Computed values

compound & symmetry & method & result \\
\hline
C$_{16}$H$_{14}$INS & P$\bar{1}$, no. 2 & r2SCAN+rVV10 & electric field gradient (EFG) V$_{zz}$ at nitrogen nuclei -5.05 ×10²¹ V/m²; EFG asymmetry parameter η at the N site 0.04; unsigned quadrupole coupling constant (QCC) of N 2.50 MHz; highest ν$_{NQR}$(N) 1.90 MHz; electric field gradient (EFG) V$_{zz}$ at sulfur nuclei 15.9 ×10²¹ V/m²; EFG asymmetry parameter η at the S site 0.49 \\
Ni$_{5}$CaAs$_{2}$ & Immm, no. 71 & r2SCAN meta-GGA & electric field gradient (EFG) V$_{zz}$ at calcium nuclei 1.27 ×10²¹ V/m²; EFG asymmetry parameter η at the Ca site 0.32; unsigned quadrupole coupling constant (QCC) of Ca 1.25 MHz; highest ν$_{NQR}$(Ca) 0.265 MHz; electric field gradient (EFG) V$_{zz}$ at arsenic nuclei 6.44 ×10²¹ V/m²; EFG asymmetry parameter η at the As site 0.24 \\
Bi$_{3}$TiNbO$_{9}$ (bismuth titanium niobate) & P2$_{1}$, no. 4 & r2SCAN meta-GGA & electric field gradient (EFG) V$_{zz}$ at titanium nuclei 2.79 ×10²¹ V/m²; EFG asymmetry parameter η at the Ti site 0.51; unsigned quadrupole coupling constant (QCC) of Ti 16.6 MHz; highest ν$_{NQR}$(Ti) 3.47 MHz; electric field gradient (EFG) V$_{zz}$ at niobium nuclei 4.96 ×10²¹ V/m²; EFG asymmetry parameter η at the Nb site 0.39 \\
Pt$_{6}$MnCr & P$\bar{6}$m2, no. 187 & r2SCAN meta-GGA & electric field gradient (EFG) V$_{zz}$ at chromium nuclei -1.46 ×10²¹ V/m²; EFG asymmetry parameter η at the Cr site 0.04; unsigned quadrupole coupling constant (QCC) of Cr 5.30 MHz; highest ν$_{NQR}$(Cr) 2.65 MHz; electric field gradient (EFG) V$_{zz}$ at manganese nuclei -0.67 ×10²¹ V/m²; EFG asymmetry parameter η at the Mn site 0.81 \\
TiTlNaF$_{6}$ & P312, no. 149 & r2SCAN meta-GGA & electric field gradient (EFG) V$_{zz}$ at titanium nuclei 0.37 ×10²¹ V/m²; EFG asymmetry parameter η at the Ti site 0.00; unsigned quadrupole coupling constant (QCC) of Ti 2.19 MHz; highest ν$_{NQR}$(Ti) 0.468 MHz; electric field gradient (EFG) V$_{zz}$ at fluorine nuclei 4.76 ×10²¹ V/m²; EFG asymmetry parameter η at the F site 0.15 \\
YIr6B5 & C2/m & r2SCAN meta-GGA & electric field gradient (EFG) V$_{zz}$ at yttrium nuclei 7.37 ×10²¹ V/m²; EFG asymmetry parameter η at the Y site 0.62 \\
Be$_{4}$FrAs$_{3}$ & P4/mmm, no. 123 & r2SCAN meta-GGA & electric field gradient (EFG) V$_{zz}$ at francium nuclei -23.2 ×10²¹ V/m²; EFG asymmetry parameter η at the Fr site 0.00; electric field gradient (EFG) V$_{zz}$ at beryllium nuclei -0.43 ×10²¹ V/m²; EFG asymmetry parameter η at the Be site 0.55; unsigned quadrupole coupling constant (QCC) of Be 0.549 MHz; highest ν$_{NQR}$(Be) 0.288 MHz \\
Ni$_{3}$Zn$_{2}$O$_{8}$ & P6$_{3}$mc, no. 186 & r2SCAN+U & electric field gradient (EFG) V$_{zz}$ at nickel nuclei 6.38 ×10²¹ V/m²; EFG asymmetry parameter η at the Ni site 0.23; unsigned quadrupole coupling constant (QCC) of Ni 25.0 MHz; highest ν$_{NQR}$(Ni) 12.6 MHz \\
Zn$_{3}$PdY$_{2}$ & Pmm2, no. 25 & r2SCAN meta-GGA & electric field gradient (EFG) V$_{zz}$ at palladium nuclei 11.7 ×10²¹ V/m²; EFG asymmetry parameter η at the Pd site 0.31; unsigned quadrupole coupling constant (QCC) of Pd 187 MHz; highest ν$_{NQR}$(Pd) 55.2 MHz \\
NiSe$_{2}$ (nickel diselenide) & P$\bar{3}$m1, no. 164 & r2SCAN+rVV10 & electric field gradient (EFG) V$_{zz}$ at nickel nuclei 0.80 ×10²¹ V/m²; EFG asymmetry parameter η at the Ni site 0.00; unsigned quadrupole coupling constant (QCC) of Ni 3.14 MHz; highest ν$_{NQR}$(Ni) 1.57 MHz; electric field gradient (EFG) V$_{zz}$ at selenium nuclei 6.17 ×10²¹ V/m²; EFG asymmetry parameter η at the Se site 0.00 \\
CH$_{8}$BN & Pnma, no. 62 & r2SCAN+rVV10 & electric field gradient (EFG) V$_{zz}$ at carbon nuclei 3.34 ×10²¹ V/m²; EFG asymmetry parameter η at the C site 0.01; electric field gradient (EFG) V$_{zz}$ at boron nuclei 1.46 ×10²¹ V/m²; EFG asymmetry parameter η at the B site 0.11; unsigned quadrupole coupling constant (QCC) of B 1.43 MHz; highest ν$_{NQR}$(B) 0.718 MHz \\
Ho3CuSiS7 & P63 & r2SCAN meta-GGA & electric field gradient (EFG) V$_{zz}$ at copper nuclei 9.34 ×10²¹ V/m²; EFG asymmetry parameter η at the Cu site 0.00; unsigned quadrupole coupling constant (QCC) of Cu 49.7 MHz; highest ν$_{NQR}$(Cu) 24.8 MHz; electric field gradient (EFG) V$_{zz}$ at silicon nuclei -0.90 ×10²¹ V/m²; EFG asymmetry parameter η at the Si site 0.00 \\
RhNi$_{2}$ & Immm, no. 71 & r2SCAN meta-GGA & electric field gradient (EFG) V$_{zz}$ at nickel nuclei -1.26 ×10²¹ V/m²; EFG asymmetry parameter η at the Ni site 0.13; unsigned quadrupole coupling constant (QCC) of Ni 4.92 MHz; highest ν$_{NQR}$(Ni) 2.47 MHz; electric field gradient (EFG) V$_{zz}$ at rhodium nuclei -1.87 ×10²¹ V/m²; EFG asymmetry parameter η at the Rh site 0.16 \\
Ti$_{5}$Si$_{2}$Te & I4/mcm, no. 140 & r2SCAN meta-GGA & electric field gradient (EFG) V$_{zz}$ at silicon nuclei 2.47 ×10²¹ V/m²; EFG asymmetry parameter η at the Si site 0.22; electric field gradient (EFG) V$_{zz}$ at tellurium nuclei 9.10 ×10²¹ V/m²; EFG asymmetry parameter η at the Te site 0.00 \\
SnRhRu$_{2}$Sc$_{4}$ & R$\bar{3}$m, no. 166 & r2SCAN meta-GGA & electric field gradient (EFG) V$_{zz}$ at tin nuclei -0.33 ×10²¹ V/m²; EFG asymmetry parameter η at the Sn site 0.00 \\
hexagonal RuZrAs & - & r2SCAN meta-GGA & electric field gradient (EFG) V$_{zz}$ at zirconium nuclei -4.09 ×10²¹ V/m²; EFG asymmetry parameter η at the Zr site 0.43; unsigned quadrupole coupling constant (QCC) of Zr 17.4 MHz; highest ν$_{NQR}$(Zr) 5.05 MHz; electric field gradient (EFG) V$_{zz}$ at ruthenium nuclei -4.01 ×10²¹ V/m²; EFG asymmetry parameter η at the Ru site 0.74 \\
Zn$_{2}$Cu$_{3}$Ba & P6/mmm, no. 191 & r2SCAN meta-GGA & electric field gradient (EFG) V$_{zz}$ at barium nuclei 15.7 ×10²¹ V/m²; EFG asymmetry parameter η at the Ba site 0.00; unsigned quadrupole coupling constant (QCC) of Ba 89.6 MHz; highest ν$_{NQR}$(Ba) 44.8 MHz; electric field gradient (EFG) V$_{zz}$ at copper nuclei 4.30 ×10²¹ V/m²; EFG asymmetry parameter η at the Cu site 0.02 \\
NbHf$_{2}$B$_{2}$ & P4/mbm, no. 127 & r2SCAN meta-GGA & electric field gradient (EFG) V$_{zz}$ at hafnium nuclei 9.51 ×10²¹ V/m²; EFG asymmetry parameter η at the Hf site 0.66; unsigned quadrupole coupling constant (QCC) of Hf 775 MHz; highest ν$_{NQR}$(Hf) 158 MHz; electric field gradient (EFG) V$_{zz}$ at niobium nuclei 7.97 ×10²¹ V/m²; EFG asymmetry parameter η at the Nb site 0.00 \\
VNbHf & Imma, no. 74 & r2SCAN meta-GGA & electric field gradient (EFG) V$_{zz}$ at hafnium nuclei 6.20 ×10²¹ V/m²; EFG asymmetry parameter η at the Hf site 0.14; unsigned quadrupole coupling constant (QCC) of Hf 505 MHz; highest ν$_{NQR}$(Hf) 108 MHz; electric field gradient (EFG) V$_{zz}$ at niobium nuclei -9.39 ×10²¹ V/m²; EFG asymmetry parameter η at the Nb site 0.95 \\
GeIr2Se5 & P2/m & r2SCAN+rVV10 & electric field gradient (EFG) V$_{zz}$ at germanium nuclei -10.3 ×10²¹ V/m²; EFG asymmetry parameter η at the Ge site 0.38; unsigned quadrupole coupling constant (QCC) of Ge 48.9 MHz; highest ν$_{NQR}$(Ge) 8.06 MHz \\
Pt$_{2}$NbTi & Cmmm, no. 65 & r2SCAN meta-GGA & electric field gradient (EFG) V$_{zz}$ at titanium nuclei -1.54 ×10²¹ V/m²; EFG asymmetry parameter η at the Ti site 0.27; unsigned quadrupole coupling constant (QCC) of Ti 9.19 MHz; highest ν$_{NQR}$(Ti) 1.95 MHz; electric field gradient (EFG) V$_{zz}$ at niobium nuclei 2.13 ×10²¹ V/m² \\
CuRhZr & Imm2, no. 44 & r2SCAN meta-GGA & electric field gradient (EFG) V$_{zz}$ at zirconium nuclei 3.19 ×10²¹ V/m²; EFG asymmetry parameter η at the Zr site 0.71; unsigned quadrupole coupling constant (QCC) of Zr 13.6 MHz; highest ν$_{NQR}$(Zr) 3.77 MHz; electric field gradient (EFG) V$_{zz}$ at rhodium nuclei -11.4 ×10²¹ V/m²; EFG asymmetry parameter η at the Rh site 0.32 \\
BaCa4Mg & Pmma & r2SCAN meta-GGA & electric field gradient (EFG) V$_{zz}$ at magnesium nuclei 0.70 ×10²¹ V/m²; EFG asymmetry parameter η at the Mg site 0.67; unsigned quadrupole coupling constant (QCC) of Mg 3.36 MHz; highest ν$_{NQR}$(Mg) 0.939 MHz \\
CuLa$_{2}$CsSeS$_{3}$ & Cmcm, no. 63 & r2SCAN+rVV10 & electric field gradient (EFG) V$_{zz}$ at cesium nuclei -4.75 ×10²¹ V/m²; EFG asymmetry parameter η at the Cs site 0.33; unsigned quadrupole coupling constant (QCC) of Cs 0.394 MHz; highest ν$_{NQR}$(Cs) 0.084 MHz; electric field gradient (EFG) V$_{zz}$ at lanthanum nuclei 2.70 ×10²¹ V/m²; EFG asymmetry parameter η at the La site 0.18 \\